Calculations on orthorhombic Sc3Se2S (No. 71) with SevenNet-0 (machine-learned potential) (remark: without LO-TO splitting) yield a highest phonon wavenumber at q = 0 (without LO–TO splitting) of 262 cm^-1.

With r²SCAN+U, we obtain for triclinic MgCoGe2O6 (No. 2) (remark: without LO-TO splitting) a highest phonon wavenumber at q = 0 (without LO–TO splitting) of 840 cm^-1.

Calculations on CsI2 (C2/m) with HSEsol (remark: without LO-TO splitting) yield a highest phonon wavenumber at q = 0 (without LO–TO splitting) of 171 cm^-1.

With DFT (PBEsol), we obtain for tetragonal sodium lanthanum vanadium oxide NaLaVO4 (No. 129) (remark: not the ground state; without LO-TO splitting) a highest phonon wavenumber at q = 0 (without LO–TO splitting) of 884 cm^-1.

Calculations on orthorhombic strontium lanthanum copper sulfide SrLaCuS3 (No. 62) with r2SCAN meta-GGA (remark: without LO-TO splitting) yield a highest phonon wavenumber at q = 0 (without LO–TO splitting) of 299 cm^-1.

With MACE-MPA-0 (machine-learned potential), we obtain for Rb2KIn3Sb2 (R-3m) (remark: without LO-TO splitting) a highest phonon wavenumber at q = 0 (without LO–TO splitting) of 142 cm^-1.

Calculations on triclinic CdGa18P18S (No. 1) with r²SCANh (remark: without LO-TO splitting) yield a highest phonon wavenumber at q = 0 (without LO–TO splitting) of 404 cm^-1.

With r²SCAN+rVV10, we obtain for orthorhombic DySI (No. 59) (remark: without LO-TO splitting) a highest phonon wavenumber at q = 0 (without LO–TO splitting) of 314 cm^-1.

With DFT (PBEsol), we obtain for cubic beryllium mercury sulfide BeHg3S4 (No. 215) (remark: without LO-TO splitting) a highest phonon wavenumber at q = 0 (without LO–TO splitting) of 481 cm^-1.

Calculations on cubic TiC (+1% [111] uniaxial strain) with r2SCAN meta-GGA (remark: without LO-TO splitting) yield a highest phonon wavenumber at q = 0 (without LO–TO splitting) of 514 cm^-1.

With DFT (PBEsol), we obtain for tetragonal uranium silicide USi2 (No. 141) (remark: without LO-TO splitting) a highest phonon wavenumber at q = 0 (without LO–TO splitting) of 509 cm^-1.

Calculations on monoclinic ordered Cs0.5K0.5BeBr3 (No. 8) (+1.5% (100) biaxial strain) with DFT (PBEsol) (remark: without LO-TO splitting) yield a highest phonon wavenumber at q = 0 (without LO–TO splitting) of 539 cm^-1.

With r2SCAN meta-GGA, we obtain for monoclinic Cr3Se3S (No. 8) (remark: without LO-TO splitting) a highest phonon wavenumber at q = 0 (without LO–TO splitting) of 315 cm^-1.

Calculations on β-Lu2Si2O7 with r²SCAN+D3(BJ) (remark: without LO-TO splitting) yield a highest phonon wavenumber at q = 0 (without LO–TO splitting) of 1113 cm^-1.

With r2SCAN meta-GGA, we obtain for rhombohedral SbInSe3 (No. 161) (remark: without LO-TO splitting) a highest phonon wavenumber at q = 0 (without LO–TO splitting) of 211 cm^-1.

With HSE06 hybrid DFT, we obtain for HfNiP (P-6m2) (+2.4% biaxial strain in the (0001) plane, other dimensions held) (remark: without LO-TO splitting) a highest phonon wavenumber at q = 0 (without LO–TO splitting) of 385 cm^-1.

Calculations on cubic intermetallic TiRuIrAl (No. 216) with r2SCAN meta-GGA (remark: without LO-TO splitting) yield a highest phonon wavenumber at q = 0 (without LO–TO splitting) of 329 cm^-1.

With r2SCAN meta-GGA, we obtain for KTlIn2Cl4 (P2/m) (remark: without LO-TO splitting) a highest phonon wavenumber at q = 0 (without LO–TO splitting) of 153 cm^-1.

With r2SCAN meta-GGA, we obtain for monoclinic intermetallic Ta2PdAuAl2 (No. 12) (remark: without LO-TO splitting) a highest phonon wavenumber at q = 0 (without LO–TO splitting) of 489 cm^-1.

Calculations on rhombohedral cadmium cobalt oxide CdCo3O4 (No. 166) with PET-OMat-S (machine-learned potential) (remark: not the ground state; without LO-TO splitting) yield a highest phonon wavenumber at q = 0 (without LO–TO splitting) of 508 cm^-1.

With MACE-MPA-0 (machine-learned potential), we obtain for orthorhombic intermetallic MoRu3RhAl3 (No. 38) (remark: without LO-TO splitting) a highest phonon wavenumber at q = 0 (without LO–TO splitting) of 307 cm^-1.

Calculations on monoclinic strontium fluoride SrF4 (No. 12) with r2SCAN meta-GGA (remark: has imaginary modes; without LO-TO splitting) yield a highest phonon wavenumber at q = 0 (without LO–TO splitting) of 563 cm^-1.

Calculations on trigonal intermetallic Nb4Ru2Mo3 (No. 164) with DFT (PBEsol) (remark: without LO-TO splitting) yield a highest phonon wavenumber at q = 0 (without LO–TO splitting) of 232 cm^-1.

With r2SCAN meta-GGA, we obtain for monoclinic rubidium titanium oxide Rb2Ti6O13 (No. 12) (remark: without LO-TO splitting) a highest phonon wavenumber at q = 0 (without LO–TO splitting) of 901 cm^-1.